[HSE06] zincblende SiGe, P at the Ge position complexed with As at the Si position (P_Ge–As_Si), an ordered alloy (remark: As_Si–P_Ge can rearrange into a lower defect): E_bind ((As_Si-P_Ge) (q = +1) from As_Si (q = +1) + P_Ge (q = +1) + e⁻, isolated defects minus complex) = 0.04 eV, E_bind ((As_Si-P_Ge) (q = 0) from As_Si (q = +1) + P_Ge (q = +1) + 2 e⁻, isolated defects minus complex) = 0.58 eV
[PBE0] ZnO, interstitial H complexed with Al at the Zn position (H_i–Al_Zn): E_bind ((Al_Zn-H_i) (q = +2) from Al_Zn (q = +1) + H_i (q = +1), isolated defects minus complex) = -0.53 eV